Simulation summary

trigonal CaMn<sub>2</sub>Bi<sub>2</sub> (space group P-3m1) / r2SCAN+rVV10 / highest phonon frequency: 198 cm-1 / highest longitudinal phonon frequency at gamma: 198 cm-1 / mean phonon frequency: 119 cm-1 / Debye temperature of the mean phonon frequency: 229 K / widest phonon gap: 35 cm-1 / zero point energy: 22.2 meV/atom
tetragonal ReGaSi (space group P4/nmm) / DFT-r2SCAN / density: 11.56 g/cm³ / energy above competing phases: -43 meV/atom / cohesive energy: 5.34 eV/atom
Mg6Cu2Ag (space group Immm) / DFT-r2SCAN / resistivity times mean free path along worst axis: 19.0 ×10⁻¹⁶ Ω m²
ZnPtF6 (space group R-3) / HISS / computed band gap: 5.5 eV